Calculated properties

[r²SCAN+rVV10] monoclinic Ca2AgScTe4 (space group P2/m): electron density-of-states effective mass = 1.1 m_e, conduction-band effective DOS at 300 K = 3e+19 per cm³, energy separation between the two lowest conduction bands = 0.85 eV, valence-band hole effective mass = 0.47 m_e, hole density-of-states effective mass = 0.65 m_e, VB effective density of states at 300 K = 1.3e+19 per cm³